{"compound": "BaP4Te2", "space_group": "Pnma", "method": "r²SCAN+rVV10", "RMS atomic displacement (Ba, a axis, 298 K) [Å]": 0.128, "√⟨u_b²⟩ of Ba at 298 K [Å]": 0.114, "r.m.s. amplitude of thermal vibration of Ba along the c-axis at T = 298 K [Å]": 0.115, "RMS atomic displacement (P, a axis, 298 K) [Å]": 0.102, "√⟨u_b²⟩ of P at 298 K [Å]": 0.088, "r.m.s. amplitude of thermal vibration of P along the c-axis at T = 298 K [Å]": 0.110}